{"compound": "(100)-oriented ordered SrZr0.5Ti0.5O3 surface", "space_group": "I4/m", "system": "11.2 Å film", "method": "rigid-ion Morse (force field)", "surface energy γ [J/m2]": 1.73}
{"compound": "yttrium rhodium silicide Y2Rh3Si", "space_group": "P63/mmc", "system": "(10-10) surface plane, 14.2 Å film", "method": "optB88-vdW", "remark": "doubtful: it includes the strain energy of another functional's geometry", "surface energy γ [J/m2]": 1.86}
{"compound": "(20-21)-oriented intermetallic LaAuCd surface", "space_group": "P-62m", "method": "r²SCAN", "surface energy γ [J/m2]": 0.95}
{"compound": "HfZrO", "space_group": "P21/c", "system": "(110) surface", "method": "r²SCAN", "surface energy γ [J/m2]": 2.10}
{"compound": "tantalum rhodium phosphide TaRhP", "space_group": "Pnma", "system": "(001) surface plane, Ta-terminated, with P beneath", "method": "r²SCAN", "surface energy γ [J/m2]": 2.21}
{"compound": "(110)-oriented half-Heusler YPdBi surface", "system": "YPdBi-terminated, with YPdBi beneath", "method": "r²SCAN", "surface energy γ [J/m2]": 1.12}
{"compound": "lutetium copper oxide LuCuO3", "space_group": "Pnma", "system": "(010) surface plane", "method": "r2SCAN+U", "surface energy γ [J/m2]": 1.21}
{"compound": "HgS", "space_group": "Pmmn", "system": "(100) surface, 8.4 Å film", "method": "SCAN+rVV10", "remark": "doubtful: it includes the strain energy of another functional's geometry", "surface energy γ [J/m2]": 0.28}
{"compound": "(111)-oriented C15 ScAl2 surface", "space_group": "Fd-3m", "method": "r2SCAN+rVV10", "surface energy γ [J/m2]": 1.58}
{"compound": "iron boride Fe5B3", "space_group": "I4/mcm", "system": "(110) surface plane", "method": "r²SCAN", "surface energy γ [J/m2]": 2.83}
{"compound": "(110)-oriented CsCl-type LuCd surface", "system": "7.7 Å film", "method": "HSE06", "remark": "doubtful: it includes the strain energy of another functional's geometry", "surface energy γ [J/m2]": 1.10}
{"compound": "iridium silicide Ir3Si2", "space_group": "P-3m1", "system": "(0001) surface plane", "method": "r²SCAN", "surface energy γ [J/m2]": 2.21}
{"compound": "zinc scandium gallium sulfide Zn2ScGaS5", "space_group": "R3m", "system": "(0001) surface plane", "method": "r2SCAN+rVV10", "surface energy γ [J/m2]": 0.43}
{"compound": "palladium boride Pd2B", "space_group": "Pnnm", "system": "(101) surface plane", "method": "RPBE", "surface energy γ [J/m2]": 1.30}
{"compound": "Ba2MgC6O6N6", "space_group": "R-3", "system": "(10-11) surface", "method": "r²SCAN", "remark": "perhaps lowered by a distortion", "surface energy γ [J/m2]": 0.51}
{"compound": "LiBiSe2", "space_group": "R-3m", "system": "(0001) surface", "method": "r2SCAN+rVV10", "remark": "may be polar", "surface energy γ [J/m2]": 0.84}
{"compound": "cadmium gallium bismuth sulfide CdGa4Bi4S", "space_group": "R3m", "system": "(11-20) surface plane", "method": "r²SCAN", "surface energy γ [J/m2]": 0.37}
{"compound": "calcium iron nitride Ca4FeN4", "space_group": "Ibca", "system": "(011) surface plane, N-terminated, with a half layer of N, Ca, Fe, Ca, Ca, 2 N, 2 Ca and N beneath", "method": "r²SCAN", "surface energy γ [J/m2]": 1.10}
{"compound": "Sc2Be3C3", "space_group": "P63/mmc", "system": "(10-12) surface", "method": "r²SCAN", "surface energy γ [J/m2]": 2.20}
{"compound": "MnFe2", "space_group": "Cmcm", "system": "(131) surface", "method": "r²SCAN", "surface energy γ [J/m2]": 1.77}
{"compound": "Ca4Mn2O7", "space_group": "Cmce", "system": "(001) surface, ending in O over Ca2MnO2", "method": "r2SCAN+U", "surface energy γ [J/m2]": 0.80}
{"compound": "Mg2ZrIn3", "space_group": "P4/mmm", "system": "(103) surface", "method": "r²SCAN", "surface energy γ [J/m2]": 0.70}
{"compound": "hafnium telluride HfTe", "space_group": "I41md", "system": "(107) surface plane", "method": "r2SCAN+rVV10", "surface energy γ [J/m2]": 1.42}
{"compound": "(321)-oriented intermetallic Cs2Zn3Sn2 surface", "space_group": "I213", "method": "r²SCAN", "remark": "may be polar", "surface energy γ [J/m2]": 0.31}
{"compound": "(10-11)-oriented Cs3Sb2Br9 surface", "space_group": "P-3m1", "method": "r²SCAN", "surface energy γ [J/m2]": 0.10}
{"compound": "(001)-oriented intermetallic ScIrAl2 surface", "space_group": "Cmcm", "system": "7.0 Å film", "method": "LDA", "remark": "doubtful: it includes the strain energy of another functional's geometry", "surface energy γ [J/m2]": 1.93}
{"compound": "(001)-oriented intermetallic ZrRh4Zn2Ga surface", "space_group": "P4/mmm", "system": "terminated by a half layer of ZnGa, with 2 Rh beneath", "method": "r²SCAN", "surface energy γ [J/m2]": 2.22}
{"compound": "Fe3Ge", "space_group": "Fm-3m", "system": "(111) surface, ending in half a plane of Ge over Fe", "method": "r²SCAN", "surface energy γ [J/m2]": 1.85}
{"compound": "(010)-oriented Ag2HgGeS3Te surface", "space_group": "Cm", "system": "4.0 Å film", "method": "HSE06", "surface energy γ [J/m2]": 0.31}
{"compound": "InGeBr3", "space_group": "R-3", "system": "(10-11) surface, 12.2 Å film", "method": "r²SCAN", "remark": "doubtful: it includes the strain energy of another functional's geometry", "surface energy γ [J/m2]": 0.05}
{"compound": "magnesium rhenium nitride MgRe2N4", "space_group": "Pnnm", "system": "(401) surface plane", "method": "r²SCAN", "surface energy γ [J/m2]": 2.18}
{"compound": "barium ruthenium oxide BaRu2O6", "space_group": "P-31m", "system": "(11-22) surface plane", "method": "r²SCAN", "surface energy γ [J/m2]": 0.76}